DFT results

compound	symmetry	theory	remark	result
Ga5N3PAs	Imm2	DFT (r2SCAN)	-	conventional cell volume (Z = 2) 296.6 Å³
TaTi2P6TeO24	R3	r2SCANh	-	conventional cell volume (hexagonal axes, Z = 6) 2766 Å³
Cd2Pb2SnS5	R3m	HISS	-	conventional cell volume (hexagonal axes) 700.5 Å³; number of atoms in the cell 30
Al4Th3	Immm	DFT (r2SCAN)	-	conventional cell volume 358.7 Å³; number of atoms in the cell 14; volume per atom 25.62 Å³
TiSnS2Te2	Imm2	optPBE-vdW	-	conventional cell volume (24 atoms) 697.6 Å³; volume per atom 29.07 Å³
Ag3CoCr3O8	C2/m	PBE+U	-	conventional cell volume 386.1 Å³; number of formula units Z 2
gadolinium oxide	R-3m	DFT (r2SCAN)	-	conventional cell volume (hexagonal axes, Z = 15) 1067 Å³
HfZrSi2	P21/m	DFT (PBE)	-	conventional cell volume 139.7 Å³; number of formula units Z 2; volume per atom 17.47 Å³
ordered ZnSnS1.5Se0.5	Cm	SevenNet-l3i5 (machine-learned potential)	doubtful: it relaxed to a cell whose proportions differ from the given one's by over 8%	conventional cell volume 442.2 Å³; number of atoms in the cell 16; volume per atom 27.64 Å³
NbAg3O4	C2/c	PET-OMat-S (machine-learned potential)	doubtful: it relaxed to a cell whose proportions differ from the given one's by over 8%	conventional cell volume 525.7 Å³; number of formula units Z 4
Ge5Si7	Cm	Tersoff (force field)	-	conventional cell volume (24 atoms) 505.5 Å³; volume per atom 21.06 Å³
FeCsF4	P4/mmm	DFT (PBE)	-	conventional cell volume (Z = 1) 106.6 Å³
L12 Ni3Cr	Pm-3m	DFT (r2SCAN)	-	conventional cell volume 43.92 Å³; number of formula units Z 1
Cd2Ca	P6/mmm	MACE-MPA-0 (machine-learned potential)	-	conventional cell volume (Z = 1) 80.33 Å³; volume per atom 26.78 Å³
AuBi15O8F32	P1	r2SCAN+rVV10	-	conventional cell volume (Z = 1) 772.8 Å³
hcp yttrium	-	PET-MAD-S 1.6 (machine-learned potential)	-	conventional cell volume (2 atoms) 67.17 Å³; volume per atom 33.58 Å³